compound & space group & theory & magnetic moment [μB/formula unit] \\
\hline
BaO₈Ru₂Sr & R-3, #148 & r2SCAN meta-GGA & 0.00 \\